NpLiK2S4 [P2/m] was studied in r2SCAN, where its ΔEf equals -1.55 eV per atom.
Within r2SCAN+U, MnCo3MgO8 [C2] is found to have a Co 3d PDOS per atom integrated over occupied states of 7.1, an occupied Co 3d band center relative to the valence band maximum of -2.54 eV, a Mn 3d PDOS per atom integrated over occupied states of 4.8, an occupied Mn 3d band center relative to the valence band maximum of -4.08 eV, an O 2p PDOS per atom integrated over occupied states of 5.0 and an occupied O 2p band center relative to the valence band maximum of -3.27 eV.
Al5N2As2Sb [R3m] was studied in PET-OMAD-S (machine-learned potential), where its ΔEf equals -0.33 eV per atom.
Tl4Dy3ErS8 [R-3m] was studied in r2SCAN+rVV10 shifted to the HSE06 gap (remark: 4f levels left out), where its computed offset of the absorption onset above the band gap equals 1.28 eV, its direct absorption onset at α = 10 μm⁻¹ equals 3.72 eV, its direct optical absorption coefficient α at λ = 589 nm equals 0.00 per μm and its photovoltaic efficiency limit of a 0.5 μm film from direct optical transitions equals 1.4 %.
Within r2SCAN+rVV10, RbTa2Se4 [C2/m] is found to have a (ρλ)_max (worst transport axis) of 268 ×10⁻¹⁶ Ω m².
UIn2Sr3O9 [P2_1/c] was studied in r2SCAN, where its bulk modulus equals 132 GPa.
a film of orthorhombic AlO2H(100) on cubic BaSnO3(100) was studied in r2SCAN+rVV10 with HSE06 band edges, where its valence band offset Ev(AlO2H) − Ev(BaSnO3) equals -0.587 eV and its conduction band offset Ec(AlO2H) − Ec(BaSnO3) equals 4.68 eV.
Within r2SCAN, CdRh3Zr2 [P-3m1] is found to have a DOS at EF of 0.76 per eV per atom.
Ta3Ti2Ru7 [P-3m1] was studied in PBEsol, where its average volume per atom equals 15.4 A^3/atom.
GaInPtSe5 [C2/c] (spin-paired calculation) was studied in r2SCAN+rVV10, where its density equals 6.93 g/cc and its E_coh equals 3.71 eV per atom.
Within r2SCAN with HSE06 band edges, a vacancy on the oxygen sublattice (V_O) in Cu2SrO4 [I4_1/a] (in equilibrium with the host's decomposition products) (remark: further charges may be stable) is found to have an E_form at the VBM (q = +2) of -1.38 eV, an E_form at the VBM (q = +1) of -0.68 eV and an E_form at the VBM (q = 0) of 0.89 eV.
Within r2SCAN, ZnRh3Ca3 [Cmcm] is found to have a Re(ε) at 633 nm of -1.6 and an imaginary permittivity ε″ at 633 nm of 18.